{"compound": "Ge0.733In0.267Te", "space_group": "No. 225", "system": "random mixed crystal", "method": "r2SCAN+rVV10", "remark": "The cell didn't keep the structure that is given, since the atoms of one kind of site moved 0.13 Å together, so its values are those of a distorted form", "E_f [eV per atom]": -0.12}
{"compound": "trigonal Ti3NbC2As2", "space_group": "No. 156", "method": "r2SCAN", "E_f [eV per atom]": -0.96}
{"compound": "tetragonal Li2CdSnSe4", "space_group": "No. 121", "method": "MACE-MPA-0 (machine-learned potential)", "E_f [eV per atom]": -0.81}
{"compound": "monoclinic SrPtSbAs", "space_group": "No. 8", "method": "PET-OMAD-S (machine-learned potential)", "E_f [eV per atom]": -0.76}
{"compound": "cubic BaF2", "observed": "formation enthalpy -1207.1 kJ/mol, or -4.1703 eV/atom (298 K)", "method": "r2SCAN-L", "E_f [eV per atom]": -4.03}
{"compound": "monoclinic K2LaPaS4", "space_group": "No. 10", "method": "r2SCAN+rVV10", "E_f [eV per atom]": -1.95}
{"compound": "YZn2Ga3", "space_group": "P-1", "method": "r2SCAN", "E_f [eV per atom]": -0.35}
{"compound": "tetragonal BaAl3Ge", "space_group": "No. 107", "method": "r2SCAN", "E_f [eV per atom]": -0.33}
{"compound": "rock-salt TmP", "method": "r2SCAN", "E_f [eV per atom]": -1.87}
{"compound": "tetragonal Cu2PdSn", "space_group": "No. 123", "method": "r2SCAN", "E_f [eV per atom]": -0.15}
{"compound": "tetragonal Ti6RhGa", "space_group": "No. 123", "method": "r2SCAN", "E_f [eV per atom]": -0.34}
{"compound": "Nb6SI9", "space_group": "P-1", "method": "r2SCAN+rVV10", "E_f [eV per atom]": -0.69}
{"compound": "Sr2InSbSe5", "space_group": "Cmc21", "method": "r2SCAN+rVV10", "E_f [eV per atom]": -1.34}
{"compound": "triclinic C20H13Br2Sb", "space_group": "No. 2", "method": "r2SCAN+D4", "remark": "doubtful: it includes the strain energy of another functional's geometry", "E_f [eV per atom]": 0.03}
{"compound": "BaPdCuSi", "space_group": "R3m", "method": "MS-B86bl", "E_f [eV per atom]": -0.45}
{"compound": "tetragonal Hf3Ru2Ni", "space_group": "No. 139", "system": "I4/mmm-ordered, unlike-pair fraction 56%", "method": "r2SCAN", "E_f [eV per atom]": -0.67}
{"compound": "tetragonal Ag2CdSnSe4", "space_group": "No. 121", "observed": "Ag2CdSnSe4 (orthorhombic, Cmc21): formation enthalpy -300.8 kJ/mol (298 K, EMF)", "method": "MS1", "E_f [eV per atom]": -0.32}
{"compound": "cubic Pd2AgZn", "space_group": "No. 225", "method": "HSE06", "E_f [eV per atom]": -0.44}
{"compound": "Na3Ac2USe6", "space_group": "C2/m", "method": "r2SCAN+rVV10", "E_f [eV per atom]": -1.84}
{"compound": "monoclinic FeV2S6", "space_group": "No. 12", "method": "LDA", "remark": "doubtful: it includes the strain energy of another functional's geometry", "E_f [eV per atom]": -0.97}
{"compound": "orthorhombic MgCd2SSe2", "space_group": "No. 71", "method": "PET-MAD-S 1.6 (machine-learned potential)", "E_f [eV per atom]": -0.95}
{"compound": "NiAs-type ScTe", "space_group": "No. 194", "method": "r2SCAN+rVV10", "E_f [eV per atom]": -1.36}
{"compound": "tetragonal TaCo2", "space_group": "No. 141", "method": "SOGGA", "remark": "doubtful: it includes the strain energy of another functional's geometry", "E_f [eV per atom]": -0.26}
{"compound": "Y4TiO4Se4", "space_group": "C2/m", "method": "r2SCAN", "E_f [eV per atom]": -2.94}
{"compound": "tetragonal HfIr2Ga", "space_group": "No. 139", "method": "vdW-DF", "remark": "doubtful: it includes the strain energy of another functional's geometry", "E_f [eV per atom]": -0.76}
{"compound": "orthorhombic LiO2", "space_group": "No. 71", "method": "r2SCAN", "E_f [eV per atom]": -0.91}
{"compound": "Ti4Mn2O", "space_group": "Fd-3m", "system": "no spin", "method": "r2SCAN", "E_f [eV per atom]": -0.86}
{"compound": "monoclinic Cu3Ti2Ta2O12", "space_group": "No. 12", "method": "r2SCAN", "E_f [eV per atom]": -2.41}
{"compound": "trigonal In3Al3P2Sb4", "space_group": "No. 156", "method": "r2SCAN+SOC", "E_f [eV per atom]": -0.27}
{"compound": "orthorhombic Sc2NiB6", "space_group": "No. 55", "method": "r2SCAN", "E_f [eV per atom]": -0.71}
{"compound": "orthorhombic CsAu2P", "space_group": "No. 63", "method": "PBEsol", "E_f [eV per atom]": -0.39}
{"compound": "orthorhombic Ba4Ru3O10", "space_group": "No. 64", "method": "SCAN", "E_f [eV per atom]": -2.20}